DFT results

We ran r²SCAN on the Mössbauer signal from 237Np nuclei in SrPb$_2$NpO$_6$ in R3 and found that its isomer shift (IS) at the Np site relative to NpAl$_2$ is -62 mm/s.
When the Mössbauer signal from 237Np nuclei in K$_2$NpSnO$_6$ in Fm$\bar{3}$m is calculated with r²SCAN, the isomer shift (IS) at the Np site relative to NpAl$_2$ is -60 mm/s.
We ran r2SCAN+rVV10 on the Mössbauer signal from 237Np nuclei in KNaNpSe$_3$ in P2$_1$/m and found that its isomer shift (IS) at the Np site relative to NpAl$_2$ is 0.00 mm/s.
When the Mössbauer signal from 237Np nuclei in Cs$_2$KNp$_2$S$_7$ in I4/mmm is calculated with r2SCAN+rVV10, the isomer shift (IS) at the Np site relative to NpAl$_2$ is -27 mm/s.
We ran r²SCAN on the Mössbauer signal from 237Np nuclei in KNaNpBr$_6$ in P$\bar{3}$1c and found that its isomer shift (IS) at the Np site relative to NpAl$_2$ is -2 mm/s.